{"formula": "Tl3BiBr6", "sg": "P42/m, no. 84", "xc": "r²SCAN, of the electrons alone", "double refraction": 0.065, "refr. index": 2.271}